- LiO [P42/mnm]: DFT-LDA volume of the unit cell 72.76 Å³, number of atoms in the cell 8, volume per atom 9.095 Å³
- tetragonal barium tungstate: r²SCAN volume of the unit cell 404.2 Å³, number of atoms in the cell 24, volume per atom 16.84 Å³
- YHf2N3 [P-3m1]: r2SCAN+SOC volume of the unit cell 74.47 Å³, number of atoms in the cell 6
- magnesium thioaluminate [#164]: r²SCAN volume of the unit cell (Z = 1) 147.6 Å³
- Cs2H2SSe [P-1]: r²SCAN volume of the unit cell 393.3 Å³, number of formula units Z 2, volume per atom 32.78 Å³
- NiTlF6 [#148]: PET-OMat-S (machine-learned potential) volume of the unit cell (hexagonal axes) 339.9 Å³, number of atoms in the cell 24
- Mo2Ti [#164]: GGA-PBEsol volume of the unit cell 45.95 Å³, number of atoms in the cell 3
- HgGeSb2 [#122]: r²SCAN volume of the unit cell (16 atoms) 505.0 Å³
- C15 Ni2Ce: r²SCAN volume of the unit cell 361.2 Å³, number of formula units Z 8
- potassium diiodoaurate [#194]: HISS+SOC volume of the unit cell (8 atoms) 447.9 Å³
- Co2Fe15Er2 [#166]: r²SCAN volume of the unit cell (hexagonal axes, 57 atoms) 768.9 Å³
- ZnMgO2 [#6]: PET-OMAD-S (machine-learned potential) volume of the unit cell 189.8 Å³, number of atoms in the cell 16
- PbGeO2 [#36]: GGA-PBEsol volume of the unit cell (Z = 4) 254.8 Å³, volume per atom 15.93 Å³
- PtCu2S6 [#58]: r²SCAN volume of the unit cell (Z = 2) 303.7 Å³
- ScGe3O6H3 [#160]: MACE-MPA-0 (machine-learned potential) volume of the unit cell (hexagonal axes, 39 atoms) 550.4 Å³, volume per atom 14.11 Å³
- Ti3CoBa4O11 [#107]: r²SCAN volume of the unit cell 519.5 Å³, number of formula units Z 2, volume per atom 13.67 Å³